DFT results

When Ca2CuTcO6 (P21/c) is calculated with r2SCAN+U, the ⟨V_Bader⟩(Ca) is 11.2 Å3, the ⟨V_Bader⟩(Cu) is 9.1 Å3, the ⟨V_Bader⟩(Tc) is 8.8 Å3 and the ⟨V_Bader⟩(O) is 12.4 Å3.